compound	symmetry	method	result
potassium technetium iodide (K2TcI6)	P21/c	r2SCAN+rVV10 shifted to the HSE06 gap	refractive index extrapolated to infinite wavelength 2.34; clamped-ion dielectric permittivity ε(∞) 5.49; n at 589 nm 3.05; long-wavelength refractive-index anisotropy 0.013; Δn at 589 nm 0.130; optical absorption edge at 1 μm⁻¹ (direct transitions only) 2.07 eV
cesium lithium gallium fluoride (Cs2LiGaF6)	P-3m1	r2SCAN shifted to the HSE06 gap	refractive index extrapolated to infinite wavelength 1.48; clamped-ion dielectric permittivity ε(∞) 2.18; n at 589 nm 1.48; long-wavelength refractive-index anisotropy 0.002; Δn at 589 nm 0.002; Abbe number 95
potassium rhodium oxide (K4RhO4)	C2/m	r2SCAN shifted to the HSE06 gap	refractive index extrapolated to infinite wavelength 1.92; clamped-ion dielectric permittivity ε(∞) 3.69; n at 589 nm 2.06; long-wavelength refractive-index anisotropy 0.408; Δn at 589 nm 0.552; optical absorption edge at 1 μm⁻¹ (direct transitions only) 2.89 eV
sodium lithium manganese bromide (NaLiMn2Br6)	R3	r2SCAN+U+rVV10 shifted to the HSE06 gap	refractive index extrapolated to infinite wavelength 1.89; clamped-ion dielectric permittivity ε(∞) 3.57; n at 589 nm 1.93; long-wavelength refractive-index anisotropy 0.004; Δn at 589 nm 0.006; Abbe number 29
Br2ClPm	Cmcm	r2SCAN+rVV10 shifted to the HSE06 gap	refractive index extrapolated to infinite wavelength 2.01; clamped-ion dielectric permittivity ε(∞) 4.03; n at 589 nm 2.06; long-wavelength refractive-index anisotropy 0.100; Δn at 589 nm 0.113; Abbe number 28
C24H28B2N4Ni	P-1	r2SCAN+rVV10 shifted to the HSE06 gap	refractive index extrapolated to infinite wavelength 1.75; clamped-ion dielectric permittivity ε(∞) 3.07; n at 589 nm 1.79; long-wavelength refractive-index anisotropy 0.183; Δn at 589 nm 0.197; Abbe number 30
lead manganese chloride (Pb3MnCl8)	C222	r2SCAN+U+rVV10 shifted to the HSE06 gap	refractive index extrapolated to infinite wavelength 1.96; clamped-ion dielectric permittivity ε(∞) 3.84; n at 589 nm 2.03; long-wavelength refractive-index anisotropy 0.076; Δn at 589 nm 0.102; Abbe number 17
Rb3KAu6S5	P31m	r2SCAN+rVV10 shifted to the HSE06 gap	refractive index extrapolated to infinite wavelength 2.23; clamped-ion dielectric permittivity ε(∞) 4.97; n at 589 nm 2.35; long-wavelength refractive-index anisotropy 0.172; Δn at 589 nm 0.207; Abbe number 13
Li4NiMn3(PO4)4	Pm	r2SCAN+U shifted to the HSE06 gap	refractive index extrapolated to infinite wavelength 1.68; clamped-ion dielectric permittivity ε(∞) 2.81; n at 589 nm 1.69; long-wavelength refractive-index anisotropy 0.010; Δn at 589 nm 0.010; Abbe number 61
yttrium zinc sulfide (Y2ZnS4)	Pnma	r2SCAN shifted to the HSE06 gap	refractive index extrapolated to infinite wavelength 2.30; clamped-ion dielectric permittivity ε(∞) 5.31; n at 589 nm 2.42; long-wavelength refractive-index anisotropy 0.013; Δn at 589 nm 0.017; Abbe number 16
Tl3Nd2DySe6	C2/m	r2SCAN+rVV10 shifted to the HSE06 gap	refractive index extrapolated to infinite wavelength 2.74; clamped-ion dielectric permittivity ε(∞) 7.53; n at 589 nm 3.02; long-wavelength refractive-index anisotropy 0.055; Δn at 589 nm 0.071; optical absorption edge at 1 μm⁻¹ (direct transitions only) 2.65 eV
Li2Se4SiSr	I-42m	r2SCAN shifted to the HSE06 gap	refractive index extrapolated to infinite wavelength 2.25; clamped-ion dielectric permittivity ε(∞) 5.06; n at 589 nm 2.35; long-wavelength refractive-index anisotropy 0.026; Δn at 589 nm 0.032; Abbe number 17